Q: What does PET-OMat-S (machine-learned potential) give for Ta3NiSi4 (Pm)?
A: The cell volume V (8 atoms) is 117.7 Å³.

Task: estimate the r2SCAN+U result for Li2FeF4 (P21/c).
Answer: cell volume V (Z = 2) 161.1 Å³

Q: What does GAM give for LuOH (R-3m)?
A: The cell volume V (hexagonal axes, 18 atoms) is 224.2 Å³.

Task: estimate the rSCAN result for In2GaSb2As (P3m1).
Answer: cell volume V 184.8 Å³ and number of formula units Z 1

Task: estimate the PBE result for V2OsB2 (P4/mnc).
Answer: cell volume V 205.0 Å³ and number of atoms in the cell 20

Q: What does PBE give for Li2TiS3 (C2/m)?
A: The cell volume V is 396.0 Å³, the number of atoms in the cell is 24 and the volume per atom is 16.50 Å³.

Task: estimate the HSE06 result for BaLa2SnO6 (P21/c).
Answer: cell volume V (Z = 2) 325.1 Å³

Q: What does GAM give for ScInZr4N6 (C2/m)?
A: The cell volume V is 297.4 Å³ and the number of formula units Z is 2.